DFT results

r2SCAN+rVV10 gives ordered Al2Te1.5S1.5 [Cm] a unit cell volume of 550.2 Å³ and a number of atoms in the cell of 20.